DFT results

We ran revTPSS on fcc lead and found that its bulk modulus is 47 GPa. Experimentally, it has a bulk modulus of 44 GPa (298 K). We ran r²SCAN on CuAu₆Zn₅ (Cmmm, #65) and found that its bulk modulus is 139 GPa. When Lu₂ScInN (P4/mmm, #123) (in the Y₂ScInN lattice) is calculated with r²SCAN, the bulk modulus is 81 GPa. We ran PET-OMat-S (machine-learned potential) on Ni₆SnSb (Fm3̄m, #225) (superlattice period 1 + 1) and found that its bulk modulus is 167 GPa. We ran r²SCAN on Sc₅Pt₂Bi (I4/mcm, #140) and found that its bulk modulus is 78 GPa. When La₂Au₃In₅ (Cmc2₁, #36) is calculated with r²SCAN, the bulk modulus is 78 GPa. When C4H7ONICl (P-1) is calculated with r²SCAN+rVV10, the bulk modulus is 12 GPa. When Zr2Ni2Sb (P4/mbm) is calculated with MACE-MPA-0 (machine-learned potential), the bulk modulus is 122 GPa. We ran r²SCAN on ordered BeTe₀.₆Se₀.₄ (I4̄m2, #119) and found that its bulk modulus is 66 GPa. When AgHg₂AlSe₄ (I4̄2m, #121) is calculated with r²SCAN+rVV10, the bulk modulus is 56 GPa. When Mg₂Ni₆C (Fm3̄m, #225) is calculated with r²SCAN, the bulk modulus is 173 GPa. We ran GGA-PBEsol on BeCdSn₂Sb₃As (Cm, #8) and found that its bulk modulus is 51 GPa. When PaMnH6 (R-3m) is calculated with r²SCAN, the bulk modulus is 127 GPa. When Pd7Ga3 (C2/m) is calculated with r²SCAN, the bulk modulus is 168 GPa. We ran r²SCAN on BiMnIn₂S₆ (P1̄, #2) and found that its bulk modulus is 56 GPa. We ran r²SCAN on SrCu₂AlSi (Imm2, #44) and found that its bulk modulus is 80 GPa. When Sc₄TaN₅ (Immm, #71) is calculated with r²SCAN, the bulk modulus is 242 GPa. When BaFe2O4 (R-3m) is calculated with r²SCAN, the bulk modulus is 62 GPa. We ran r²SCAN+U on LiNiOF (Pmmn, #59) and found that its bulk modulus is 112 GPa. We ran r²SCAN on BaPd₅As₃ (Cmcm, #63) and found that its bulk modulus is 109 GPa. When Ca3SnTe4 (P4/mmm) is calculated with r²SCAN, the bulk modulus is 41 GPa. We ran r²SCAN+rVV10 on PdGa₂Br₈ (C2/m, #12) and found that its bulk modulus is 11 GPa. We ran HSE on LuAl2N3 (Imm2) and found that its bulk modulus is 174 GPa. We ran r²SCAN on ErMn₄Al₈ (I4/mmm, #139) and found that its bulk modulus is 97 GPa. We ran GGA-PBEsol on Sc₄AlB₄N₃ (R3̄m, #166) and found that its bulk modulus is 195 GPa. We ran r²SCAN+rVV10 on RbAu4Sb12 (Im-3) and found that its bulk modulus is 67 GPa. When Ti₃GaN₄ (Pm3̄m, #221) is calculated with PET-OMAD-S (machine-learned potential), the bulk modulus is 313 GPa. We ran r²SCAN+U on perovskite rubidium cobalt fluoride and found that its bulk modulus is 81 GPa. In experiments on it, the bulk modulus is 80.13 GPa (perovskite (cubic), 295 K, adiabatic, ultrasonic pulse). When BCAO (R3̄, #148) is calculated with r²SCAN+U, the bulk modulus is 67 GPa. When Ga₅N₂P₂As (R3m, #160) is calculated with MACE-MPA-0 (machine-learned potential), the bulk modulus is 88 GPa. We ran r²SCAN on ThAuSi (P-6m2) and found that its bulk modulus is 129 GPa. We ran r²SCAN on Fe₉AlGa₂ (P3̄m1, #164) and found that its bulk modulus is 170 GPa.